First-principles data

DFT-PBEsol gives Ti3VO6 in R3 a net magnetic moment of 1.01 μB/formula unit.
r²SCAN+rVV10 gives ZnSb₂ in P2₁/c a magnetic moment of 0.00 μB per formula unit.
r²SCAN+rVV10 predicts that Na₄CdAs₂ in R3̄m has a total spin moment of 0.00 μB per formula unit.
LDA+U gives Gd₃CuO₆ in P1̄ (remark: other calculations of this phase find no net moment) a total magnetic moment of 21.0 μB/formula unit.
DFT-r2SCAN gives Ti₁₅TeO₃₂ in Fmm2 a total spin moment per formula unit of 0.00 μB.
DFT-r2SCAN gives LaFeNi₃Cu in P6̄m2 a net moment per formula unit of 3.71 μB.
DFT-r2SCAN gives Zr₁₁VO₂₄ in Pmm2 a total spin moment of 1.00 μB per formula unit.
r²SCANh gives Sc6MoO12 in R-3 a net magnetic moment of 0.00 μB per formula unit.
rev-vdW-DF2+SOC gives KTlInTiCl₆ in R3 (remark: another spin order may be lower) a magnetic moment per formula unit of 1.00 μB.
DFT-r2SCAN gives TiTaRu2 in Fm-3m a magnetic moment of 0.00 μB per formula unit.
r²SCAN+rVV10 predicts that kesterite CZGS has a magnetic moment of 0.00 μB per formula unit.
DFT (LDA) predicts that Heusler FeCo₂Ge in Fm3̄m has a net magnetic moment of 5.14 μB per formula unit.